| Compound | Space group | Method | Maximum local magnetic moment [Bohr magnetons] | Magnetization [T] | Magnitude of the spin polarization at the Fermi level [%] | Energy of the lowest non-ferromagnetic order relative to the ferromagnetic state [meV per magnetic atom] | measured |
|---|---|---|---|---|---|---|---|
| tetragonal Ni3Fe | I4/mmm | r²SCAN | 3.11 | 1.37 | 72 | 86 | Ni3Fe (phase not stated): ordered moment = 2.91 μB (for Fe); Ni3Fe (fcc): saturation magnetisation = 1.265 T (300 K) |